formula  symmetry  functional  result
ordered GaTe₀.₁₂₅Se₀.₈₇₅  No. 156  PET-OMat-S+D3(BJ) (machine-learned potential)  cell volume V 402.8 Å³; number of atoms in the cell 16; volume per atom 25.18 Å³
LiPt4PdSb  P4/mmm  TM  unit cell volume (7 atoms) 113.0 Å³
zinc-blende tin carbide  No. 216  SCAN  cell volume (8 atoms) 129.5 Å³
Bi₆PoO₁₂  No. 148  r²SCAN  unit-cell volume (hexagonal axes) 915.4 Å³; number of formula units Z 3
GaIn₃C₆N₁₂  No. 146  GGA-PBEsol  cell volume (hexagonal axes) 884.8 Å³; number of formula units Z 3; volume per atom 13.41 Å³
delafossite CuLaO₂  -  r2SCAN+D3  unit cell volume (hexagonal axes) 215.0 Å³; number of formula units Z 3
cesium potassium fluoride CsKF₂  No. 123  GGA-PBEsol  unit cell volume 92.96 Å³; number of formula units Z 1; volume per atom 23.24 Å³
LaNd2O4  R-3m  r²SCAN  unit cell volume (hexagonal axes) 339.4 Å³; number of atoms in the cell 21
CoGa4Al  I4/mcm  r²SCAN  conventional cell volume 367.7 Å³; number of formula units Z 4
Ta3Hf4TiSi8  Pmm2  PET-OMat-S (machine-learned potential)  conventional cell volume 269.4 Å³; number of atoms in the cell 16; volume per atom 16.84 Å³
CdSiBr6  R-3  WC  cell volume V (hexagonal axes) 628.3 Å³; number of formula units Z 3
yttrium platinum hydride YPtH  No. 63  r²SCAN  conventional cell volume (12 atoms) 181.3 Å³
ZnBe3Te4  I-42m  r²SCAN  volume of the unit cell 384.3 Å³; number of formula units Z 2
rock-salt zirconium nitride  -  r²SCAN  volume of the conventional unit cell 96.47 Å³; number of atoms in the cell 8
manganese mononitride  No. 139  LDA  unit cell volume 32.24 Å³; number of formula units Z 2
barium indium oxide Ba₃InO  No. 221  TM  conventional cell volume 162.3 Å³; number of atoms in the cell 5
InGeSb₂  No. 166  AM05  conventional cell volume (hexagonal axes) 310.9 Å³; number of formula units Z 3
tin platinum sulfide SnPtS₄  No. 12  rev-vdW-DF2  unit cell volume 250.9 Å³; number of formula units Z 2
CaCu2Se2  C2/m  r2SCAN+rVV10  unit-cell volume 192.2 Å³; number of atoms in the cell 10
strontium calcium oxide Sr₃CaO₄  No. 44  r²SCAN  volume of the unit cell 309.3 Å³; number of formula units Z 2
titanium palladium silicide TiPdSi  No. 189  PET-MAD-S 1.6 (machine-learned potential)  cell volume 132.6 Å³; number of formula units Z 3
Ni₃Cu₅ intermetallic  No. 69  GGA-PBEsol  cell volume 349.4 Å³; number of formula units Z 4
NaCsGeF₆  No. 149  GGA-PBEsol  unit cell volume 169.7 Å³; number of formula units Z 1
YAuSn  P63mc  SCAN+rVV10  unit cell volume 136.6 Å³; number of formula units Z 2; volume per atom 22.77 Å³